Calculated properties

| formula | space group | theory | result |
|---|---|---|---|
| C20H10O2 | C2/c | r2SCAN+rVV10 | ⟨q_Bader⟩(C) 0.09 e; ⟨q_Bader⟩(H) 0.06 e; ⟨q_Bader⟩(O) -1.18 e |
| defect chalcopyrite ZnGa2Te4 | I-4 | r2SCAN+rVV10 | ⟨q_Bader⟩(Zn) 0.57 e; ⟨q_Bader⟩(Ga) 0.69 e; ⟨q_Bader⟩(Te) -0.48 e |
| Y2Sc2BCl5 | C2/m | DFT (r2SCAN) | ⟨q_Bader⟩(Y) 1.71 e; ⟨q_Bader⟩(Sc) 1.61 e; ⟨q_Bader⟩(B) -2.54 e; ⟨q_Bader⟩(Cl) -0.82 e |
| CaPd2Zn9 | I41/amd | DFT (r2SCAN) | ⟨q_Bader⟩(Ca) 1.42 e; ⟨q_Bader⟩(Pd) -0.83 e; ⟨q_Bader⟩(Zn) 0.03 e |
| β-HgS | - | r2SCAN+rVV10 | ⟨q_Bader⟩(Hg) 0.59 e; ⟨q_Bader⟩(S) -0.59 e |
| ordered HfSb0.5As0.5 | P63/mmc | DFT (r2SCAN) | ⟨q_Bader⟩(Hf) 1.59 e; ⟨q_Bader⟩(Sb) -1.35 e; ⟨q_Bader⟩(As) -1.83 e |
| CsMnF4 | P4/n | r2SCAN+U | ⟨q_Bader⟩(Cs) 0.94 e; ⟨q_Bader⟩(Mn) 2.04 e; ⟨q_Bader⟩(F) -0.75 e |
| CaCu5-type YCu5 | P6/mmm | DFT (r2SCAN) | ⟨q_Bader⟩(Y) 1.75 e; ⟨q_Bader⟩(Cu) -0.35 e |
| Cr5Ir | P4/mmm | DFT (r2SCAN) | ⟨q_Bader⟩(Cr) 0.24 e; ⟨q_Bader⟩(Ir) -1.22 e |
| CaMoB4 | P6/mmm | DFT (r2SCAN) | ⟨q_Bader⟩(Ca) 1.19 e; ⟨q_Bader⟩(Mo) 1.14 e; ⟨q_Bader⟩(B) -0.58 e |
| AgNi2F6 | P42/mnm | r2SCAN+U | ⟨q_Bader⟩(Ag) 1.28 e; ⟨q_Bader⟩(Ni) 1.52 e; ⟨q_Bader⟩(F) -0.72 e |
| RaCe2CoS5 | I4/mcm | DFT (r2SCAN) | ⟨q_Bader⟩(Ra) 1.56 e; ⟨q_Bader⟩(Ce) 1.87 e; ⟨q_Bader⟩(Co) 0.88 e; ⟨q_Bader⟩(S) -1.24 e |
| Sr2Rh2Zn3 | C2/m | DFT (r2SCAN) | ⟨q_Bader⟩(Sr) 1.29 e; ⟨q_Bader⟩(Rh) -1.14 e; ⟨q_Bader⟩(Zn) -0.10 e |
| Y3CuGe2 | Pnma | DFT (r2SCAN) | ⟨q_Bader⟩(Y) 1.58 e; ⟨q_Bader⟩(Cu) -1.02 e; ⟨q_Bader⟩(Ge) -1.86 e |
| ordered Sr0.5Ca0.5Pt5 | Pmmm | DFT (r2SCAN) | ⟨q_Bader⟩(Sr) 1.48 e; ⟨q_Bader⟩(Ca) 1.51 e; ⟨q_Bader⟩(Pt) -0.30 e |
| TiMoN | P4/nmm | DFT (r2SCAN) | ⟨q_Bader⟩(Ti) 1.74 e; ⟨q_Bader⟩(Mo) 0.02 e; ⟨q_Bader⟩(N) -1.77 e |
| ZrPt6Cd | P4/mmm | DFT (r2SCAN) | ⟨q_Bader⟩(Zr) 1.96 e; ⟨q_Bader⟩(Pt) -0.45 e; ⟨q_Bader⟩(Cd) 0.73 e |
| Ge2Sb2Se5 | P-3m1 | r2SCAN+rVV10 | ⟨q_Bader⟩(Ge) 0.72 e; ⟨q_Bader⟩(Sb) 0.97 e; ⟨q_Bader⟩(Se) -0.68 e |
| Gd4MgRh | F-43m | DFT (r2SCAN) | ⟨q_Bader⟩(Gd) 0.73 e; ⟨q_Bader⟩(Rh) -2.28 e |
| RhPdZnGa | F-43m | DFT (r2SCAN) | ⟨q_Bader⟩(Rh) -0.61 e; ⟨q_Bader⟩(Pd) -0.51 e; ⟨q_Bader⟩(Zn) 0.51 e; ⟨q_Bader⟩(Ga) 0.61 e |
| Li4CaP2 | R-3m | DFT (r2SCAN) | ⟨q_Bader⟩(Li) 0.85 e; ⟨q_Bader⟩(Ca) 1.44 e; ⟨q_Bader⟩(P) -2.42 e |
| K2Cu3FeF12 | P1 | r2SCAN+U | ⟨q_Bader⟩(K) 0.93 e; ⟨q_Bader⟩(Cu) 1.57 e; ⟨q_Bader⟩(Fe) 2.15 e; ⟨q_Bader⟩(F) -0.73 e |
| La2Rh2AsPO2 | P4mm | DFT (r2SCAN) | ⟨q_Bader⟩(La) 2.00 e; ⟨q_Bader⟩(Rh) -0.25 e; ⟨q_Bader⟩(As) -0.40 e; ⟨q_Bader⟩(P) -0.41 e; ⟨q_Bader⟩(O) -1.35 e |
| ordered Hf0.5Zr0.5Rh3 | P4/mmm | DFT (r2SCAN) | ⟨q_Bader⟩(Hf) 1.79 e; ⟨q_Bader⟩(Zr) 1.75 e; ⟨q_Bader⟩(Rh) -0.59 e |